DFT results

r²SCAN gives rubidium thallium fluoride (Rb3TlF6) [R-3, #148] a volume of the conventional unit cell (hexagonal axes, 30 atoms) of 627.3 Å³ and a volume per atom of 20.91 Å³.

r2SCAN+D3(BJ) predicts that CCl3F [Pnma, #62] has a volume of the conventional unit cell (Z = 4) of 449.5 Å³ and a volume per atom of 22.48 Å³.

LAK gives intermetallic W3Nb2 [I4/mmm, #139] a volume of the conventional unit cell of 172.3 Å³, a number of atoms in the cell of 10 and a volume per atom of 17.23 Å³.

PBEsol gives zirconium gold selenide (Zr2AuSe4) [Fd-3m, #227] a volume of the conventional unit cell (56 atoms) of 1351 Å³.

r²SCAN predicts that manganese palladium antimonide (MnPdSb4) [P2/m, #10] has a volume of the conventional unit cell of 144.5 Å³ and a number of formula units Z of 1.

HSE06 predicts that TaNbCo4Al6 [I4/mmm] has a volume of the conventional unit cell (24 atoms) of 308.7 Å³.

PBE gives barium bismuth tantalum oxide (Ba2BiTaO6) [P4/mmm, #123] a volume of the conventional unit cell (Z = 1) of 162.7 Å³.

r²SCAN predicts that Y5GaS5 [C2/m] has a volume of the conventional unit cell of 532.4 Å³ and a number of atoms in the cell of 22.

r²SCAN gives shandite-type Pd3Pb2Se2 a volume of the conventional unit cell (hexagonal axes, 21 atoms) of 456.5 Å³.

r²SCAN predicts that intermetallic HfZr2Zn3 [P4/mmm, #123] has a volume of the conventional unit cell of 108.5 Å³, a number of formula units Z of 1 and a volume per atom of 18.09 Å³.

PET-MAD-S 1.6 (machine-learned potential) predicts that magnesium cadmium titanium nitride (Mg3CdTi4N8) [P1, #1] has a volume of the conventional unit cell of 204.9 Å³ and a number of formula units Z of 1.

HSE06 gives LiAg(OH)2 [C2/m] a volume of the conventional unit cell of 112.0 Å³ and a number of atoms in the cell of 12.

LDA gives titanium carbide [P3m1, #156] a volume of the conventional unit cell (Z = 3) of 64.39 Å³.

r²SCAN gives neodymium zinc aluminum oxide (Nd3ZnAlO7) [P6_3, #173] a volume of the conventional unit cell (Z = 2) of 316.6 Å³.

r²SCAN gives tetragonal lanthanum vanadate a volume of the conventional unit cell (Z = 4) of 364.7 Å³ and a volume per atom of 15.20 Å³.

PBE gives sodium manganese fluoride (NaMnF4) [P-1, #2] a volume of the conventional unit cell (18 atoms) of 259.4 Å³.